Simulation summary

Within r2SCAN, Ce3BeCrS7 in P63 is found to have a site moments (Ce) of 0.97 μB.